Simulation summary

- Cd2Sn2SbAs3 (C2, no. 5), positive charge carriers (holes): r2SCAN with spin–orbit coupling (remark: The undoped crystal's own electrons and holes change the coefficient by 10 μV/K or more up to 10¹⁹ per cm³ at 300 K, up to 10¹⁹ at 600 K and up to 10²⁰ at 900 K, and the second set's often at heavier doping and lower temperature too. Those values, of which some even have their sign reversed, hang on the gap, and on giving electrons and holes the same relaxation time. r2SCAN usually makes a gap too narrow. HSE06 gives these bands a gap of 0.11 eV) peak τ-scaled power factor σS²/τ at room temperature under the constraint abs(S) ≥ 100 μV K⁻¹ 4.9 ×10¹⁰ W/(m K² s), peak τ-scaled power factor σS²/τ at 600 K under the constraint abs(S) ≥ 100 μV K⁻¹ 21 ×10¹⁰ W/(m K² s)
- SrNiIn6 (P4/mmm): r2SCAN meta-GGA elastic shear modulus 25.2 GPa, E 65.5 GPa, Poisson's ratio (μ) 0.30, volumetric mass density 6.96 g/cm^3, incompressibility K 54.7 GPa, elastic anisotropy index Aᵁ 0.16
- VSi2C3 (P3m1, no. 156): DFT-LDA net magnetic moment μ 0.00 μ_B/atom
- CuAlSeS (I2_12_12_1, no. 24), V(Se), in the growth that favours it most: r2SCAN with HSE06 band edges formation energy ΔE_f with the Fermi level at the center of the bandgap 2.32 eV
- CuS(0001) on SiO2(101) [P4_12_12]: r2SCAN+rVV10 minimum distance across the interface d_min 1.98 Å
- BaRh6Ge3Si (P-6m2, no. 187): r2SCAN meta-GGA volume-normalized absorption cross section of a small nanosphere in water (400–700 nm) 15 μm²/μm³, volume-normalized absorption cross section of a small nanosphere in water (700–1350 nm) 4.4 μm²/μm³
- HfTaSi2As2 (P4mm, no. 99): r2SCAN meta-GGA K_0 150 GPa
- MgCd3SeTe3 (Pmm2, no. 25), -1% uniaxial strain along [010]: r2SCAN meta-GGA longest center-to-vertex distance in the Cd coordination polyhedron 2.830 Å, ⟨ε_⊥⟩ 0.351 %
- Al2SSe2 (Cc, no. 9), +1% biaxial strain in the (010) plane: r2SCAN meta-GGA unit-cell parameter a 11.77 Å, unit cell dimension b 6.606 Å, lattice constant c 7.435 Å, volumetric mass density 3.278 g/cm^3, mean nearest-neighbour (NN) spacing 2.285 Å, minimum first-shell coordination distance d_min of Se 2.428 Å
- AgCuHgGeS4 (I-4, no. 82), Ag(Hg), in the growth that favours it most: r2SCAN with HSE06 band edges defect formation energy ΔH_D,q (q = 0, E_F = E_V) 0.85 eV, defect formation energy ΔH_D,q (q = -1, E_F = E_V) 0.90 eV
- B20 RuGe, (210) surface plane: DFT (PBEsol) specific surface energy 1.91 J m⁻²
- Na8Ga2O7 (P2_1/c, no. 14), Mg(Na), site 4e at -0.0 0.23 0.13, in the growth that favours it most: r2SCAN with HSE06 band edges (remark: further charges may be stable) defect formation energy ΔH_D,q (q = +1, E_F = E_V) -2.53 eV, defect formation energy ΔH_D,q (q = 0, E_F = E_V) 1.37 eV